First-principles data

Cu4TlS3 (space group P4/mmm, tetragonal), (001) facet, top layer half a plane of Tl, then S by DFT (r2SCAN) -> tensile surface stress averaged over directions 0.2 N/m
Ga4CaSrO8 (space group Imm2, orthorhombic) by DFT (r2SCAN) -> energy above hull 64 meV/atom, cohesive energy 5.11 eV/atom, density 4.57 g/cm³
SnCuPtPd (space group I-4m2, tetragonal), recoil-free γ-ray resonance absorption by tin-119 by DFT (r2SCAN) -> isomer shift against CaSnO3 or SnO2 (Sn) 1.33 mm/s, quadrupole splitting (Sn) 0.44 mm/s, field gradient Vzz (Sn) -5.31 ×10²¹ V/m², field gradient's asymmetry (Sn) 0.00
VWTc2 (space group Fm-3m), (311) surface by DFT (PBEsol) -> surface energy 3.48 J/m²
CdCaAsH (space group P63mc, hexagonal), constrained to the CaCdPH lattice by PBEsol+D3(BJ)-ATM (remark: without LO-TO splitting) -> top optical phonon 1424 cm⁻¹
Sc6GeTe2 (space group Pnma) by DFT (r2SCAN) -> calculated band gap with spin-orbit coupling 0.00 eV
NiTi5Sb3 (space group P63/mcm, hexagonal) by DFT (r2SCAN) -> elastic constant (C11) 233 GPa, elastic constant (C12) 94.7 GPa, elastic constant (C13) 65.4 GPa, elastic constant (C33) 249 GPa, elastic constant (C44) 64.3 GPa
TiAl(101)/rutile-type MgF2(100) interface by r2SCAN+rVV10 -> spacing 1.97 Å
Co2C (space group Pnnm, orthorhombic) by DFT (r2SCAN) -> rms displacement along one axis at 298 K (Co) 0.063 Å, rms displacement along one axis at 298 K (C) 0.068 Å
NiMg (space group Fd-3m, cubic) by DFT (r2SCAN) -> net moment 0.00 μB per atom
Ga8Co4La (space group I4/mmm, tetragonal) by DFT (r2SCAN) -> site moments (Co) 1.47 μB
GaLiNa2As2 (space group Cmce, orthorhombic), (110) facet, top layer Na, then As and Li by DFT (r2SCAN) -> outer atoms move out from slab middle (Na) -0.12 Å
AlTa2B6 (space group P6/mmm, hexagonal) by DFT (r2SCAN) -> states at the Fermi level per eV per atom of its element (Ta 5d) 0.56, states at the Fermi level per eV per atom of its element (Al 3p) 0.027, states at the Fermi level per eV per atom of its element (B 2p) 0.10
orthorhombic SrH2(011)/hexagonal Ba4Ta2O9(10-10) interface by r2SCAN+rVV10 -> work of separation 0.770 J/m², shortest distance across 2.52 Å, interface dipole 1.82 eV
Hf5Rb4O12 (space group P-3m1, trigonal) by r2SCAN+SOC -> r2SCAN gap with the coupling 4.22 eV
Na3BP2 (space group P21/c), Be on B's site by r2SCAN with HSE06 band edges (remark: further charges may be stable) -> unpaired electrons (charge 0) 1, unpaired electrons (charge -1) 0.00